Calculated properties

Ba2FeCu3Ga10 (Cm) by PET-OMAD-S (machine-learned potential) -> unit cell volume 582.0 Å³, number of formula units Z 2